Calculated properties

| formula | symmetry | system | theory | result |
|---|---|---|---|---|
| Y2Ag2SeS3 | Cm | at 300 K | DFT-r2SCAN | phononic part of the thermal conductivity for heat flow along the crystallographic a axis 1.6 W/m-K; κ_L,b 1.6 W/m-K; κ_ph ∥ c 1.6 W/m-K |
| MgMo2O2(PO4)2 | P-1 | T/K = 300 | r2SCAN+U | phononic part of the thermal conductivity for heat flow along the crystallographic a axis 4.9 W/m-K; κ_L,b 8.5 W/m-K; κ_ph ∥ c 5.3 W/m-K |
| MgB2C2 | Cmce | T/K = 600 | DFT-r2SCAN | phononic part of the thermal conductivity for heat flow along the crystallographic a axis 24 W/m-K; κ_L,b 26 W/m-K; κ_ph ∥ c 5.2 W/m-K |
| MnCr2Se3S | Cm | T/K = 600 | DFT-r2SCAN | phonon thermal conductivity 2.1 W/m-K; isotopically pure κ_ph 2.1 W/m-K; phonon thermal conductivity for a grain size of 100 nm 1.7 W/m-K; phonon thermal diffusivity 1.0 mm²/s; isochoric volumetric heat capacity 2.05 MJ/(m³ K); anharmonic phonon line width in % of frequency (heat-capacity-weighted average) 3.0 |
| Sr2ScTaO6 | P21/c | at 300 K | DFT-r2SCAN | phononic part of the thermal conductivity for heat flow along the crystallographic a axis 3.2 W/m-K; κ_L,b 3.5 W/m-K; κ_ph ∥ c 3.3 W/m-K |
| hexagonal YMnO3 | P63cm | T/K = 600 | r2SCAN+U | phonon thermal conductivity 5.1 W/m-K; isotopically pure κ_ph 5.1 W/m-K; phonon thermal conductivity for a grain size of 100 nm 3.7 W/m-K; phonon thermal diffusivity 1.6 mm²/s; isochoric volumetric heat capacity 3.11 MJ/(m³ K); anharmonic phonon line width in % of frequency (heat-capacity-weighted average) 5.3 |
| CdSnF6 | R-3 | T/K = 300 | DFT-r2SCAN | phonon thermal conductivity 2.4 W/m-K; isotopically pure κ_ph 2.4 W/m-K; phonon thermal conductivity for a grain size of 100 nm 2.0 W/m-K; phonon thermal diffusivity 1.0 mm²/s; isochoric volumetric heat capacity 2.34 MJ/(m³ K); anharmonic phonon line width in % of frequency (heat-capacity-weighted average) 5.1 |
| wollastonite (CaSiO3) | P-1 | at 600 K | DFT-r2SCAN | phonon thermal conductivity 2.7 W/m-K; isotopically pure κ_ph 2.7 W/m-K; phonon thermal conductivity for a grain size of 100 nm 2.3 W/m-K; phonon thermal diffusivity 0.98 mm²/s; isochoric volumetric heat capacity 2.75 MJ/(m³ K); anharmonic phonon line width in % of frequency (heat-capacity-weighted average) 4.4 |
| BiRhSe | P213 | T/K = 300 | DFT-r2SCAN | phonon thermal conductivity 10 W/m-K; isotopically pure κ_ph 11 W/m-K; phonon thermal conductivity for a grain size of 100 nm 5.3 W/m-K; phonon thermal diffusivity 5.6 mm²/s; isochoric volumetric heat capacity 1.86 MJ/(m³ K); anharmonic phonon line width in % of frequency (heat-capacity-weighted average) 0.35 |
| wurtzite-stannite Cu2HgSiS4 | - | T/K = 300 | DFT-r2SCAN | phononic part of the thermal conductivity for heat flow along the crystallographic a axis 1.8 W/m-K; κ_L,b 1.2 W/m-K; κ_ph ∥ c 1.6 W/m-K |
| β-HfMo2O8 | C2/c | T/K = 300 | DFT-r2SCAN | phononic part of the thermal conductivity for heat flow along the crystallographic a axis 2.6 W/m-K; κ_L,b 1.9 W/m-K; κ_ph ∥ c 2.6 W/m-K |
| K2CuAs | Cmcm | T/K = 300 | r2SCAN+rVV10 | phononic part of the thermal conductivity for heat flow along the crystallographic a axis 1.5 W/m-K; κ_L,b 1.2 W/m-K; κ_ph ∥ c 1.5 W/m-K |
| Y2(CN2)3 | C2/m | at 300 K | DFT-r2SCAN | phononic part of the thermal conductivity for heat flow along the crystallographic a axis 6.9 W/m-K; κ_L,b 8.0 W/m-K; κ_ph ∥ c 14 W/m-K |
| FeTh2S5 | C2/c | at 300 K | DFT-r2SCAN | phononic part of the thermal conductivity for heat flow along the crystallographic a axis 2.0 W/m-K; κ_L,b 1.6 W/m-K; κ_ph ∥ c 2.2 W/m-K |
| La6NiGe2S14 | P3 | T/K = 600 | DFT-r2SCAN | phonon thermal conductivity 0.90 W/m-K; isotopically pure κ_ph 0.90 W/m-K; phonon thermal conductivity for a grain size of 100 nm 0.75 W/m-K; phonon thermal diffusivity 0.52 mm²/s; isochoric volumetric heat capacity 1.72 MJ/(m³ K); anharmonic phonon line width in % of frequency (heat-capacity-weighted average) 5.6 |
| Cu2NiSiS4 | Fmm2 | T/K = 600 | DFT-r2SCAN | phononic part of the thermal conductivity for heat flow along the crystallographic a axis 3.5 W/m-K; κ_L,b 3.2 W/m-K; κ_ph ∥ c 3.2 W/m-K |
| Li4Al3Ge3O12Cl sodalite | - | T/K = 300 | DFT-r2SCAN | phonon thermal conductivity 7.8 W/m-K; isotopically pure κ_ph 7.9 W/m-K; phonon thermal conductivity for a grain size of 100 nm 4.0 W/m-K; phonon thermal diffusivity 3.7 mm²/s; isochoric volumetric heat capacity 2.11 MJ/(m³ K); anharmonic phonon line width in % of frequency (heat-capacity-weighted average) 2.1 |